We ran DFT (r2SCAN) on CoNi$_{3}$Mn$_{4}$ [Im-3m, no. 229] and found that its volume of the conventional unit cell (Z = 2) is 196.0 Å³. We ran DFT (r2SCAN) on LaCo$_{2}$P$_{2}$ [P4/nmm, no. 129] and found that its volume of the conventional unit cell is 150.6 Å³ and its number of formula units Z is 2.